1. monoclinic hexaindium heptasulfide [P2₁/m], Cl_S defect, 2e position (0.83, 0.25, 0.97), grown under conditions most conducive to this defect: r2SCAN with HSE06 band edges formation energy (charge +1, Fermi level at VBM) -0.15 eV, formation energy (charge 0, Fermi level at VBM) 0.66 eV
2. cubic ordered Nb₃In₀.₅Ga₀.₅ [Pm3̄], uniaxial strain ε = +1.2% along [111]: PET-OMAD-S (machine-learned potential) atomic volume 17.6 Å³ per atom